Calculated properties

According to r2SCAN meta-GGA, Ba4F4FeGa2S6 (space group Pnma) has an effective mass of electrons of 7.30 m_0.
According to r²SCAN+U, F9NiTl3Zn2 (space group P-3m1) has an effective mass of electrons of 1.90 m_0.
At the r2SCAN meta-GGA level, Na2Zn(CO3)2 (space group R-3) shows an effective mass of electrons of 0.79 m_0.
According to r2SCAN meta-GGA, LiLuSTe (space group P3m1) (remark: doubtful) has an effective mass of electrons of 0.74 m_0.
According to DFT-LDA, CaNaP (space group F-43m) has an effective mass of electrons of 1.03 m_0.
According to r2SCAN meta-GGA, Na2O4SrTh (space group P2/m) has an effective mass of electrons of 0.50 m_0.
At the r2SCAN meta-GGA level, BaReO4Cl (space group Pmn21) shows an effective mass of electrons of 13.00 m_0.
At the r2SCAN meta-GGA level, Hf2Li6N6Zr (space group P-31m) shows an effective mass of electrons of 0.78 m_0.